DFT results

With ensemble Monte Carlo (on r2SCAN's valleys corrected by HSE06), we obtain for ordered Cd0.5Zn0.5Se (space group #115) an electron velocity roll-off from the peak field E_p to 2E_p of 35 %, an electron v_d,max of 1.85 10⁷ cm/s, a field strength at which the electron drift velocity rises to 90% of its maximum of 20 kV/cm, a Monte Carlo electron mobility along the field of 920 cm²/Vs, a field E_p at the maximum of the electron velocity-field characteristic of 25 kV/cm and an average carrier energy for electrons under a 100 kV/cm applied field of 1.472 eV.